According to r2SCAN+rVV10, YInF$_4$ (space group C2/c) has a unit cell volume (24 atoms) of 422.2 Å³.

At the r2SCAN+SOC level, Sr$_2$MgAl (space group R3m) shows a cell volume V (hexagonal axes, Z = 3) of 477.6 Å³.

At the MACE-MPA-0 (machine-learned potential) level, AlB$_3$N$_3$Sb (space group R3m) shows a unit cell volume (hexagonal axes, Z = 3) of 242.1 Å³.

According to PET-MAD-S 1.6 (machine-learned potential), CuPN2 (space group Fdd2) has a cell volume of 305.6 Å³ and a number of atoms in the cell of 32.

At the r²SCAN level, BaBi$_2$O$_6$ (space group Fddd) shows a unit cell volume of 1250 Å³ and a number of formula units Z of 8.

According to r²SCAN, ordered PdSe$_{0.5}$S$_{0.5}$ (space group P-4m2) has a volume of the unit cell (4 atoms) of 81.28 Å³.

According to r²SCAN, Cu4CoSi2S7 (space group C2) (remark: not the ground state) has a unit cell volume of 489.5 Å³ and a number of atoms in the cell of 28.

According to PBEsol, Li$_4$SeS (space group P4/mmm) has a cell volume V of 97.63 Å³ and a number of formula units Z of 1.

At the r²SCAN level, Ni$_2$PtGa (space group P4/mmm) shows a unit cell volume of 49.96 Å³ and a number of formula units Z of 1.

According to LDA, GaBP$_2$ (space group P-4m2) has a volume of the conventional unit cell of 60.78 Å³, a number of formula units Z of 1 and a volume per atom of 15.20 Å³.

At the PBE level, SbTaN$_2$O (space group Fmmm) shows a volume of the conventional unit cell of 531.1 Å³ and a number of formula units Z of 8.

At the PET-OMAD-S (machine-learned potential) level, CsRbGeCl$_3$Br (space group Amm2) shows a unit cell volume (28 atoms) of 918.3 Å³.

At the r²SCAN level, SrBeGe (space group P63/mmc) shows a volume of the conventional unit cell (Z = 2) of 132.1 Å³.

According to PBEsol, ZrNiSi3 (space group Cmmm) has a unit-cell volume of 295.1 Å³ and a number of atoms in the cell of 20.

At the PET-OMAD-S+D3(BJ) (machine-learned potential) level, Sc2S3 (space group P-3m1) shows a conventional cell volume (Z = 1) of 98.17 Å³.

According to BEEF-vdW, Y$_2$Sc$_2$Ge$_2$N (space group I4/mmm) has a volume of the conventional unit cell (14 atoms) of 282.0 Å³.

At the r²SCAN level, Ba$_2$InRuO$_6$ (space group P-3m1) shows a conventional cell volume of 431.7 Å³ and a number of formula units Z of 3.

According to PET-OMat-S (machine-learned potential), Fe4As (space group Pm-3m) has a volume of the conventional unit cell (Z = 1) of 82.22 Å³.

According to PBE, LiCr$_2$InF$_8$ (space group I422) has a cell volume V of 292.3 Å³ and a number of atoms in the cell of 24.

At the r2SCAN+U+rVV10 level, MnCr$_2$O$_8$ (space group P-3) shows a unit cell volume of 141.6 Å³, a number of formula units Z of 1 and a volume per atom of 12.87 Å³.

At the r²SCAN level, CoPt$_9$Sn$_2$ (space group P4/mmm) shows a volume of the conventional unit cell of 188.8 Å³, a number of atoms in the cell of 12 and a volume per atom of 15.73 Å³.

According to r²SCAN, HfZrCoRh (space group F-43m) has a unit-cell volume of 271.5 Å³ and a number of atoms in the cell of 16.

At the r2SCAN+rVV10 level, Co$_2$PdBi (space group P3) shows a conventional cell volume of 534.7 Å³ and a number of formula units Z of 8.

At the r2SCAN+U level, Li$_4$Ca$_2$FeSiO$_8$ (space group P-42m) shows a unit cell volume (Z = 1) of 169.4 Å³ and a volume per atom of 10.59 Å³.

According to PBEsol, Al2SbAs (space group R3m) has a cell volume (hexagonal axes) of 625.2 Å³ and a number of formula units Z of 6.

At the PET-MAD-S 1.6+D3(BJ) (machine-learned potential) level, K$_2$CdThTe$_3$S (space group Pm) shows a volume of the conventional unit cell (Z = 1) of 278.3 Å³.

At the WC level, MoAl$_2$ (space group P4/mmm) shows a cell volume V (Z = 1) of 56.35 Å³ and a volume per atom of 18.78 Å³.

At the HSE06 level, La$_4$TiPS$_2$ (space group P2/m) shows a unit cell volume of 222.1 Å³ and a number of atoms in the cell of 8.

According to SevenNet-l3i5 (machine-learned potential), Y$_3$Pd$_2$Mg (space group P4/mmm) has a unit cell volume of 141.3 Å³ and a number of formula units Z of 1.

At the optB88-vdW level, ordered Ga$_{0.75}$Al$_{0.25}$Sb (space group P-4m2) shows a unit cell volume of 239.6 Å³, a number of atoms in the cell of 8 and a volume per atom of 29.95 Å³.

At the PBE level, Cr$_2$Ta$_4$O$_{13}$ (space group C2/m) shows a cell volume of 505.8 Å³ and a number of atoms in the cell of 38.

According to HSE03, Zr3Mo (space group Immm) has a volume of the conventional unit cell (Z = 2) of 168.4 Å³.